Compound  Space group  Theory  Direct optical absorption onset E<sub>onset</sub> at 1 μm⁻¹ [eV]  Computed absorption onset energy minus bandgap [eV]  Direct optical absorption onset E<sub>onset</sub> at 10 μm⁻¹ [eV]  Linear absorption coefficient (direct transitions, 589 nm) [per μm]  η<sub>max</sub> of an ideal 0.5 μm thick solar cell (direct transitions only) [%]
MgAlO<sub>5</sub>P  P2<sub>1</sub>/c, No. 14  r²SCAN shifted to the HSE06 gap  7.78  0.81  8.72  0.00  0.0